Calculated properties

Calculations on monoclinic Pb3Zr2SnO9 in Pm, No. 6 with MACE-MPA-0 (machine-learned potential) yield a unit cell volume (15 atoms) of 224.3 Å³.